DFT results

Crystal; Space group; System; measured; Theory; Remark; Result
CaLaYPo4; Cm; -; -; r²SCAN+rVV10; -; E_f -1.47 eV per atom
CuCe2CsTe4; Cmcm; -; -; r²SCAN+rVV10; -; "average Bader charge of Cs 0.76 e; average Bader charge of Ce 1.69 e; average Bader charge of Cu 0.20 e; average Bader charge of Te -1.08 e"
Ir3Mo2V; Pmmm; -; -; r²SCAN; -; "EFG tensor eigenvalue Vzz for V -1.51 ×10²¹ V/m²; η of the EFG at V 0.91; V quadrupolar coupling magnitude 1.90 MHz; highest-frequency V NQR line 0.370 MHz; EFG tensor eigenvalue Vzz for Mo -0.94 ×10²¹ V/m²; η of the EFG at Mo 0.76"
Na18PtV5Cl36; P2; -; -; HSE06; the magnetic order is undecided; "highest magnetic moment on any atom 1.76 μB; saturation magnetization 0.08 T"
HfScPSe; R3m; -; -; r²SCAN; -; "free-carrier plasma energy without interband screening 1.91 eV; smallest principal Drude plasma energy ħω_p 1.28 eV; lowest plasmon excitation energy 19.24 eV; solar absorptivity of the opaque material 51 %; visible light transmittance of a 10 nm film 44 %; hyperbolic bandwidth 0.00 eV"
monoclinic As2Te3(201) covered by monoclinic HfTe3(001); -; -; -; r²SCAN+rVV10; this method failed a lab check: work of separation; work of interfacial separation 0.240 J m⁻²
Fe2Pt2O7; Fd-3m; -; -; r²SCAN+U; -; average electron effective mass 1.80 m_0
calcium ferrite-type Sc2SrO4; -; antisite strontium on the scandium sublattice, multiplicity 4, Wyckoff letter c, fractional position 0.07, 0.25, 0.39; -; r²SCAN with HSE06 band edges; further charges may be stable; PL FWHM (300 K, electron capture, initial charge 0) 0.60 eV
Au2Ta12N11; P63/mmc; -; -; r²SCAN; -; atomic volume 11.6 Å^3/atom
RhCo3Fe4; P4/mmm; -; -; HSE06; -; calculated band gap 0.00 eV
SnGa2Ba; Pnma; -; -; r²SCAN; -; "reflectivity (450 nm) 57 %; reflectivity (550 nm) 56 %; reflectivity (633 nm) 58 %; reflectivity (650 nm) 58 %"
YAgMgF6; P42nm; -; -; r²SCAN; -; "convex hull distance ΔE_hull 92 meV/atom; cohesive energy (E_coh) 5.00 eV per atom; density ρ 4.24 g/cm^3"
ScZn2Ga; P4/mmm; -; -; HSE06; -; "C33 125.2 GPa; C44 63.98 GPa; Poisson's ratio (Hill) 0.255"
GaSc3Te6; Cmc21; zirconium atom occupying a scandium lattice site, Wyckoff site 4a, x = 0, y = 0.09, z = 0; -; r²SCAN+rVV10 with HSE06 band edges; further charges may be stable; "donor level (1+/0) above Ev 1.03 eV; donor level (1+/0) below Ec 0.03 eV"
ZnNi2Nb; P4/mmm; -; -; OFR2; -; E_f -0.23 eV per atom
Al2MgTeS6; C2/c; temp. 600 K; -; r²SCAN; -; "lattice thermal conductivity along the a axis 1.5 W/(m·K); phonon thermal conductivity along b 1.4 W/(m·K); lattice thermal conductivity κl in the c direction 1.8 W/(m·K)"
ZrMnPbO5; R3; -; -; r²SCAN+U+rVV10; -; "density ρ 7.37 g/cm^3; signed distance to the hull of all other phases (positive above) 61 meV/atom"
Na2Cu(C5O5)2·6H2O; P-1; -; -; r²SCAN+rVV10; -; calculated minimum direct energy gap 1.44 eV
orthorhombic GaLiSe2; -; based on the r2SCAN crystal structure; band gap = 3.65 eV (single crystal, 298 K); HSE06; -; calculated band gap 3.21 eV
Ca3Y3MgSe8; R-3m; -; -; r²SCAN+rVV10; metallic, and in good metals electrons carry most of the heat; "B/G 1.58; vl 4.94 km/s; transverse speed of sound 2.90 km/s; mean sound velocity vm 3.21 km/s; Debye characteristic temperature 324 K; minimum lattice contribution to the thermal conductivity 0.69 W/(m·K)"
Pb2ZnCdAs4; I-4; same cell size and shape as MgZnPb2As4; -; HSE06; -; calculated band gap 0.00 eV
TiMnB4; P6/mmm; -; -; r²SCAN; -; "orbital-resolved DOS at EF for Ti 3d (eV⁻¹ per Ti atom) 0.26; orbital-resolved DOS at EF for Mn 3d (eV⁻¹ per Mn atom) 0.29; orbital-resolved DOS at EF for B 2p (eV⁻¹ per B atom) 0.048"
Tl4SiS4; Cc; cadmium atom occupying a thallium lattice site (site 1 of 4), substituted fraction x = 1/16; -; PBEsol; doubtful; "cell spin magnetic moment 0.333 μB; largest single-site spin moment (m_max) 0.047 μB"
PdIr2Fe; R-3m; -; -; r²SCAN; -; "Fe magnetic moment 3.02 μB; Ir magnetic moment 0.12 μB; Pd magnetic moment -0.13 μB"
orthorhombic Zr2WO12P2; -; native oxygen interstitial; -; r²SCAN with HSE06 band edges; -; "donor level (1+/0) above Ev 1.16 eV; donor level (1+/0) below Ec 4.12 eV; acceptor level (0/1-) above Ev 2.66 eV; acceptor level (0/1-) below Ec 2.61 eV; double acceptor level (1-/2-) above Ev 2.97 eV; double acceptor level (1-/2-) below Ec 2.31 eV"
PtNiSb4; P2/m; -; -; r²SCAN; -; elastic tensor component C46 4.4 GPa
Mn2Ge; P63/mmc; -0.5% biaxial strain in the (0001) plane; -; SevenNet-0 (machine-learned potential); without LO-TO splitting; highest-frequency Γ mode without LO–TO splitting 235 cm^-1
VNbCa3O8; Cm; -; -; PET-OMat-S (machine-learned potential); -; maximum zone-centre vibrational frequency of the computational cell 880.6 cm^-1
AlTi3N4; Pm-3m; -; -; r²SCAN; has imaginary modes; "most negative vibrational frequency of the lattice -66 cm^-1; max. phonon frequency 658 cm^-1"
LaRuIr2Al4; R-3m; -; -; r²SCAN; -; "nearest-neighbour Ru–Al distance 2.43 Å; nearest-neighbour Ir–Al distance 2.51 Å; nearest-neighbour La–Al distance 3.20 Å"
MoSi2-type OsAl2(001) deposited on β-BiF3(010); -; -; -; r²SCAN+rVV10 with HSE06 band edges; -; valence band offset Ev(OsAl2) − Ev(BiF3) 5.11 eV
VMn3Ag3Se8; R-3m; -; -; r²SCAN; -; calculated band gap 0.00 eV